With PET-OMAD-S (machine-learned potential), we obtain for Au$_2$O$_3$ (Fdd2) a unit cell volume (40 atoms) of 520.3 Å³.